Simulation summary

r²SCAN predicts that UIrGe (space group Pnma, orthorhombic) has an E_f of -0.76 eV per atom. HSE06 with spin–orbit coupling gives Ca2Bi2O2Se3 (space group C2/m, monoclinic) a ratio of electrical conductivity to relaxation time along the highest-conductivity axis at 600 K without doping of 0.00077 ×10¹⁸ per Ω m s, a ratio of electrical conductivity to relaxation time along the highest-conductivity axis at 900 K without doping of 0.037 ×10¹⁸ per Ω m s, an undoped electrical conductivity normalised by relaxation time τ (second principal axis, 600 K) of 0.00065 ×10¹⁸ per Ω m s, an undoped electrical conductivity normalised by relaxation time τ (second principal axis, 900 K) of 0.031 ×10¹⁸ per Ω m s, an intrinsic conductivity per relaxation time σ/τ at 600 K along the least conductive axis of 9.7e-05 ×10¹⁸ per Ω m s and an intrinsic conductivity per relaxation time σ/τ at 900 K along the least conductive axis of 0.0049 ×10¹⁸ per Ω m s. r²SCAN+rVV10 predicts that C24H32N6O2S4 (space group P-1, triclinic) has a m_e* at 2° from a of 1.7 m0 and an effective mass of electrons at an angle of 7° to the crystallographic b axis of 31 m0. r²SCAN predicts that LaHSe (space group P63/mmc, hexagonal) has an E_f of -1.76 eV per atom. r²SCAN, with independent particles gives HfReSi (space group P-62m, hexagonal) a thin-film extinction coefficient (k) at λ = 193 nm of 2.06, a 193 nm refractive index (RI) of the film of 1.98 and a thickness giving an optical density (OD) of 3 at a wavelength of 193 nm of 51 nm. r²SCAN gives CaAgAu2Zn4 (space group R-3m) a CIELAB lightness L* of 90, an a* value of -2, a yellowness (b*) of 10 and a CIELAB chroma C* of 10. r²SCAN gives Sr2IrNbO6 (space group P21/m, monoclinic) an energy separation between the two highest valence bands of 0.28 eV. HSE06 with spin–orbit coupling gives mobile electrons in NaCl a (S²σ/τ)_max at room temperature of 2.6 ×10¹⁰ W/(m K² s), a (S²σ/τ)_max at T = 600 K of 7.3 ×10¹⁰ W/(m K² s) and a (S²σ/τ)_max at T = 900 K of 13 ×10¹⁰ W/(m K² s). r²SCAN gives Ti8Ta2Nb (space group C2/m, monoclinic) a Drude plasma frequency of 2.84 eV, a Fermi-surface rms average of v_F of 2.09 ×10⁵ m/s, a ρλ of 14.1 ×10⁻¹⁶ Ω m², a min. plasma freq. of 2.66 eV, a largest principal value of ω_p of 2.98 eV and a resistivity–mean free path product along the best axis of 13.7 ×10⁻¹⁶ Ω m². r²SCAN predicts that ordered SrPd2Ge1.5Si0.5 (space group P-4m2, tetragonal) has a PDOS(E_F) of strontium 4d orbitals per eV per atom of Sr of 0.41, a PDOS(E_F) of palladium 4d orbitals per eV per atom of Pd of 0.27, a PDOS(E_F) of germanium 4s orbitals per eV per atom of Ge of 0.046, a PDOS(E_F) of germanium 4p orbitals per eV per atom of Ge of 0.53 and a PDOS(E_F) of silicon 3p orbitals per eV per atom of Si of 0.42. r²SCAN predicts that TaCu3 (space group P4/mmm, tetragonal) has a theoretical bandgap of 0.00 eV. r²SCAN+rVV10 predicts that the interface between Bi(0001) and LaScO3(001) (remark: this method failed a lab check: a work of adhesion's change between two substrates) has an interfacial work of separation of 0.38 J/m^2, a min(W_sep, 2γ_metal) of 0.38 J/m^2 and a contact angle of 77 °. HSE06 gives Cs2Ba2PuO6 (space group C2/m) a theoretical bandgap of 2.67 eV. r²SCAN with spin–orbit coupling gives holes in CaAl2C2 (space group P-3m1, trigonal) (remark: The undoped crystal's own electrons and holes change the coefficient by 10 μV/K or more up to 10¹⁸ per cm³ at 900 K, and the second set's often at heavier doping and lower temperature too. Those values hang on the gap, and on giving electrons and holes the same relaxation time. r2SCAN usually makes a gap too narrow. HSE06 gives these bands a gap of 1.59 eV) a (S²σ/τ)_max at room temperature of 18 ×10¹⁰ W/(m K² s), a (S²σ/τ)_max at T = 600 K of 51 ×10¹⁰ W/(m K² s) and a (S²σ/τ)_max at T = 900 K of 83 ×10¹⁰ W/(m K² s). r²SCAN gives RhAs4 (space group P21/c) an EFG V_zz (Rh) of -4.55 ×10²¹ V/m² and an asymmetry parameter η of the Rh EFG tensor of 0.61. DD-RSH-CAM predicts that a Te vacancy in Cu2CdSiTeSe3 (space group Cm, monoclinic) has a transition level (+2/0) above E_v of 0.41 eV and a transition level (+2/0) below E_c of 1.37 eV.